Simulation summary

Ru2Ni3Ag intermetallic (#123) / r2SCAN meta-GGA / cell volume: 75.65 Å³ / number of atoms in the cell: 6 / volume per atom: 12.61 Å³
Re2Be intermetallic (#140) / revTPSS / volume of the unit cell: 142.9 Å³ / number of formula units Z: 4
NiC2N2SeS (#8) / optB88-vdW / conventional cell volume: 232.1 Å³ / number of atoms in the cell: 14 / volume per atom: 16.58 Å³
RbKNaAs (rubidium potassium sodium arsenide) (#186) / HSE06 hybrid DFT / volume of the unit cell (Z = 2): 276.9 Å³
ScCoGeH (#129) / r2SCAN meta-GGA / cell volume V: 96.88 Å³ / number of atoms in the cell: 8 / volume per atom: 12.11 Å³
Li3Cu intermetallic (#221) / r2SCAN meta-GGA / cell volume V: 59.84 Å³ / number of formula units Z: 1
NiAs-type magnesium telluride (#194) / r2SCAN+rVV10 / unit cell volume: 104.1 Å³ / number of formula units Z: 2
ε-diindium trisulfide / DFT-LDA / unit cell volume (hexagonal axes, 30 atoms): 640.3 Å³ / volume per atom: 21.34 Å³
zinc tantalate (#60) / HSE06 hybrid DFT / unit cell volume (36 atoms): 411.8 Å³
NaLiZrF6 (P312) / GGA-PBEsol / volume of the conventional unit cell (9 atoms): 112.7 Å³
FeCoN2 (iron cobalt nitride) (#115) / r2SCAN meta-GGA / cell volume: 37.37 Å³ / number of atoms in the cell: 4
CaZrPb2O6 (calcium zirconium lead oxide) (#216) / r2SCAN meta-GGA / conventional cell volume (40 atoms): 582.0 Å³ / volume per atom: 14.55 Å³
zinc germanium dinitride (#160) / PET-OMAD-S (machine-learned potential) / unit cell volume (hexagonal axes): 138.0 Å³ / number of formula units Z: 3 / volume per atom: 11.50 Å³
Sn3GeSi2 (#44) / r2SCAN+rVV10 / conventional cell volume (Z = 2): 328.4 Å³ / volume per atom: 27.36 Å³
Ge3Ga3Sb3SeS2 (P31m) / r2SCAN+D3(BJ)-ATM / volume of the unit cell: 318.2 Å³ / number of atoms in the cell: 12
AuAlSe2 (R3m) / GGA-PBEsol / unit cell volume (hexagonal axes, 12 atoms): 297.7 Å³ / volume per atom: 24.81 Å³